| Crystal | Space group | Theory | Total spin moment per formula unit [μB] |
|---|---|---|---|
| Li3AsF6 | P1 | r²SCAN | 0.00 |
| V3OsSi4 | R3 | r²SCAN | 0.00 |
| SrGe3 | Pm-3m | PBEsol | 0.00 |
| CaY2O4 | Fd-3m | HSEsol | 0.00 |
| LaZr4C2N3 | R-3m | PBEsol | 0.00 |
| CeRuGa2 | Cmcm | PBE | 0.00 |
| GdCr4Al8 | I4/mmm | r²SCAN | 0.00 |
| molybdenum dioxydifluoride | R3 | r²SCAN | 0.00 |
| TlFeBr5 | P-1 | r2SCAN+U+rVV10 | 0.00 |
| H2Cl2O5 | Cmc21 | r2SCAN+D4 | 0.00 |
| Ti2ZnN | C2/m | r²SCAN | 0.00 |
| CuAlCr4S8 | F-43m | r²SCAN | 0.00 |